Computed values

monoclinic GeTiO4 in Cc | SevenNet-0 (machine-learned potential) | unit cell volume: 517.4 Å³ | number of atoms in the cell: 24
hexagonal IrB3 in P-6m2 | LDA | volume of the unit cell (4 atoms): 33.29 Å³ | volume per atom: 8.322 Å³
L10 NiFe in P4/mmm | RPBE | unit-cell volume (2 atoms): 23.48 Å³
monoclinic Fe5O7 in C2/m | r2SCAN | cell volume (24 atoms): 228.0 Å³
TiPd6In in P4/mmm | r2SCAN | unit cell volume (8 atoms): 123.0 Å³ | volume per atom: 15.37 Å³
orthorhombic GaAl2B2N5 in Imm2 | r2SCAN+SOC | unit cell volume (Z = 2): 172.4 Å³ | volume per atom: 8.622 Å³
CdNiF4 in Cmmm | PBEsol | cell volume V: 156.2 Å³ | number of formula units Z: 2
Ba2SrCa in Cmm2 | PET-MAD-S 1.6 (machine-learned potential) | cell volume (8 atoms): 442.5 Å³
tetragonal CrTeBr in I41md | r2SCAN+rVV10 | conventional cell volume: 633.6 Å³ | number of atoms in the cell: 24
hexagonal TaCrP in P-62m | r2SCAN | unit cell volume: 120.5 Å³ | number of atoms in the cell: 9
orthorhombic Ag2ScInS4 in P2221 | PBEsol | volume of the unit cell (16 atoms): 376.3 Å³
tetragonal In2AlAs3 in I-4m2 | PBE | unit cell volume: 333.5 Å³ | number of atoms in the cell: 12
rhombohedral CsRb2AsF6 in R3 | HSE06 | unit cell volume (hexagonal axes, Z = 3): 644.0 Å³ | volume per atom: 21.47 Å³
tetragonal Sr2RuNbO6 in I4/m | PBEsol | unit cell volume (20 atoms): 247.2 Å³
Cd4Zn4Se7Te in Pmm2 | r2SCAN | unit cell volume: 422.2 Å³ | number of formula units Z: 1
tetragonal YInGaN3 in I4mm | PBE | conventional cell volume (12 atoms): 154.0 Å³